Simulation summary

We ran r2SCAN on As1 Mn1 Ru1 (space group P6̄2m) and found that its cell volume V (9 atoms) is 132.8 Å³.
We ran HSE12+SOC on Mo4C3 (space group R-3m) and found that its cell volume V (hexagonal axes, 21 atoms) is 234.3 Å³.
When Ag1 Au3 Bi2 (space group I4/mmm) is calculated with r2SCAN, the cell volume V is 288.0 Å³ and the number of atoms in the cell is 12.
We ran PBE on Al1 In6 (space group C2/m) and found that its cell volume V is 365.2 Å³, its number of atoms in the cell is 14 and its volume per atom is 26.09 Å³.
We ran r2SCAN on Bi6ZnO8(SO4)2 (space group C2) and found that its cell volume V (Z = 2) is 722.5 Å³.
When Al1 Ge2 Ni9 (space group P4/mmm) is calculated with r2SCAN, the cell volume V is 132.1 Å³, the number of formula units Z is 1 and the volume per atom is 11.01 Å³.
We ran r2SCAN on Ag7Au2 (space group I4/mmm) and found that its cell volume V is 312.2 Å³ and its number of atoms in the cell is 18.
When Hg1 Te2 Zn1 (space group P3m1) is calculated with Stillinger-Weber (force field), the cell volume V is 123.5 Å³ and the number of formula units Z is 1.